compound; space group; theory; Sommerfeld parameter γ [mJ/(mol K²)]
Ca2RuGa3; R-3m; PBEsol+DMFT; 9.426